Calculated properties

## AlCo3Nb2 (space group No. 123)
PBEsol results
volume of the unit cell (6 atoms): 77.15 Å³

## chalcopyrite copper indium telluride
MACE-MPA-0 (machine-learned potential) results
volume of the unit cell (Z = 4): 501.0 Å³

## Sc3Co2Ga (space group P4/mmm)
r²SCAN results
volume of the unit cell (6 atoms): 100.1 Å³

## Pd2Si3 (space group No. 194)
rev-vdW-DF2 results
volume of the unit cell: 161.6 Å³
number of atoms in the cell: 10

## Cd5PbS5Te (space group No. 8)
PBE results
volume of the unit cell (Z = 2): 699.5 Å³

## MoO2Cl2·H2O (space group No. 11)
r²SCAN results
volume of the unit cell: 251.4 Å³
number of atoms in the cell: 16

## BiK7O2 (space group No. 65)
r2SCAN+rVV10 results
volume of the unit cell: 610.6 Å³
number of atoms in the cell: 20
volume per atom: 30.53 Å³

## W2TiVS5Te3 (space group Cm)
r2SCAN+D3(BJ) results
volume of the unit cell (24 atoms): 496.3 Å³

## GeNb2SiSb2 (space group No. 115)
PET-OMat-S (machine-learned potential) results
volume of the unit cell: 114.3 Å³
number of formula units Z: 1

## SnSi3 (space group No. 115)
PET-OMat-S (machine-learned potential) results
volume of the unit cell: 95.26 Å³
number of formula units Z: 1
volume per atom: 23.81 Å³

## cristobalite-type germanium dioxide (space group No. 92)
PBEsol results
remark: doubtful: two programs disagree under PBEsol
volume of the unit cell: 178.5 Å³
number of atoms in the cell: 12

## RhNb (space group No. 51)
r²SCAN results
volume of the unit cell: 62.94 Å³
number of atoms in the cell: 4
volume per atom: 15.73 Å³

## Rb5AgO2S (space group P4/mmm)
PBEsol results
volume of the unit cell: 279.4 Å³
number of formula units Z: 1

## Sc3PTe (space group No. 11)
r²SCAN results
volume of the unit cell: 217.7 Å³
number of atoms in the cell: 10
volume per atom: 21.77 Å³

## C20H12Cd3N14S6 (space group No. 2)
r2SCAN+rVV10 results
volume of the unit cell: 737.5 Å³
number of formula units Z: 1

## zinc-blende SiGe
PBE results
volume of the unit cell: 175.6 Å³
number of formula units Z: 4

## ScGa2AlN4 (space group Cmmm)
r²SCAN results
volume of the unit cell (16 atoms): 154.3 Å³

## EuGd4GeSi2 (space group No. 140)
PBE+U results
volume of the unit cell: 833.9 Å³
number of formula units Z: 4
volume per atom: 26.06 Å³

## Ti2CoPt2Si4 (space group P-3m1)
PBEsol results
volume of the unit cell: 138.5 Å³
number of formula units Z: 1
volume per atom: 15.39 Å³

## carbon ditelluride (space group No. 136)
r2SCAN+D3(BJ) results
volume of the unit cell: 218.6 Å³
number of atoms in the cell: 6

## Zn2MnAs2O8 (space group No. 2)
r2SCAN+U results
volume of the unit cell: 161.3 Å³
number of atoms in the cell: 13
volume per atom: 12.41 Å³

## rhombohedral potassium niobate (space group No. 160)
PET-MAD-S 1.6 (machine-learned potential) results
volume of the unit cell (hexagonal axes): 196.4 Å³
number of formula units Z: 3
volume per atom: 13.09 Å³

## CdSn2SeTe2 (space group No. 156)
PBEsol results
volume of the unit cell (6 atoms): 168.7 Å³

## cadmium hexafluorozirconate (space group No. 225)
PBEsol results
volume of the unit cell: 603.0 Å³
number of atoms in the cell: 32
volume per atom: 18.84 Å³

## TaSbO5 (space group No. 85)
r²SCAN results
volume of the unit cell (Z = 2): 187.3 Å³

## HgGeO3 (space group No. 148)
r2SCAN+rVV10 results
volume of the unit cell (hexagonal axes, Z = 6): 353.7 Å³

## ordered YTe1.25Se0.75 (space group No. 42)
optPBE-vdW results
volume of the unit cell: 1313 Å³
number of atoms in the cell: 48

## La5P4Se (space group No. 71)
r2SCAN+rVV10 results
volume of the unit cell: 554.2 Å³
number of atoms in the cell: 20

## defect chalcopyrite Al2CdTe4
MACE-MPA-0 (machine-learned potential) results
volume of the unit cell: 477.4 Å³
number of formula units Z: 2
volume per atom: 34.10 Å³

## hafnium monohydride (space group No. 160)
r²SCAN results
volume of the unit cell (hexagonal axes): 586.1 Å³
number of atoms in the cell: 48

## Ni10Mg2As3P (space group No. 5)
CHGNet 0.3.0 (machine-learned potential) results
volume of the unit cell: 417.9 Å³
number of formula units Z: 2

## T2-molybdenum borosilicide
r2SCAN+rVV10 results
volume of the unit cell: 400.0 Å³
number of atoms in the cell: 32